- Si2ON2 in Cmc21: r²SCAN volume of the unit cell 237.4 Å³, number of formula units Z 4, volume per atom 11.87 Å³
- Al₂Ru in I4/mmm: GGA-PBEsol volume of the unit cell (6 atoms) 82.07 Å³
- Zn₃Sr₃Si₂Ge in R32: PET-OMat-S (machine-learned potential) volume of the unit cell (hexagonal axes) 665.4 Å³, number of formula units Z 3, volume per atom 24.64 Å³
- Sb₂AsPO₁₀ in C2: GGA-PBE volume of the unit cell (Z = 2) 376.4 Å³
- GaSb (gallium antimonide) in P4/mmm: GGA-PBEsol volume of the unit cell (Z = 1) 46.11 Å³
- C₁₄H₈N₂O₈ in Aea2: r2SCAN+rVV10 volume of the unit cell 1249 Å³, number of atoms in the cell 128, volume per atom 9.760 Å³
- CdCu₂GeO₄ in I4mm: SevenNet-0 (machine-learned potential) volume of the unit cell (Z = 2) 195.5 Å³
- In₂ScTmTe₄ in P2/m: r2SCAN+rVV10 volume of the unit cell 249.9 Å³, number of atoms in the cell 8, volume per atom 31.24 Å³
- LiBe2InTe4 in I-4: HSE volume of the unit cell (Z = 2) 431.4 Å³
- SnCaCs₂S₄ in I4̄2m: r²SCAN volume of the unit cell (16 atoms) 510.2 Å³
- CuLi₂Sb in F4̄3m: r²SCAN volume of the unit cell (16 atoms) 250.7 Å³
- Co₃Al₂NiPt₄ in Amm2: MACE-MPA-0 (machine-learned potential) volume of the unit cell 269.7 Å³, number of formula units Z 2, volume per atom 13.49 Å³
- In₅Ba₆N in R3̄c: GGA-PBE volume of the unit cell (hexagonal axes, 72 atoms) 2652 Å³
- CoNiGe2 in Pmn21: GGA-PBEsol volume of the unit cell (8 atoms) 103.1 Å³
- V3Sb4 in C2/m: r2SCAN+rVV10 volume of the unit cell 627.5 Å³, number of formula units Z 4
- YCaTeSe in R3m: GGA-PBEsol volume of the unit cell (hexagonal axes) 317.5 Å³, number of formula units Z 3
- Pb2RuHfO6 in I4/m: MACE-MPA-0 (machine-learned potential) volume of the unit cell 269.7 Å³, number of atoms in the cell 20, volume per atom 13.48 Å³
- ZnCaBaAs₂ in Cmc2₁: MACE-MPA-0+D3(BJ) (machine-learned potential) volume of the unit cell (Z = 4) 521.9 Å³
- CdRh₃B in Pm3̄m: r²SCAN volume of the unit cell 69.30 Å³, number of atoms in the cell 5
- Ge₂Si₃ in P6₃/mmc: PET-OMat-S (machine-learned potential) volume of the unit cell 190.2 Å³, number of formula units Z 2, volume per atom 19.02 Å³
- PbBa₄TeSe₄ in I4/m: GGA-PBEsol volume of the unit cell 699.7 Å³, number of formula units Z 2
- Au3Cu in Pm-3m: mBEEF volume of the unit cell (Z = 1) 62.60 Å³
- ordered KCaCl₂.₅Br₀.₅ in Cmmm: GGA-PBEsol volume of the unit cell (20 atoms) 620.4 Å³, volume per atom 31.02 Å³
- PI₃ (phosphorus triiodide) in R3̄: r2SCAN+D3(BJ) volume of the unit cell (hexagonal axes, 24 atoms) 950.3 Å³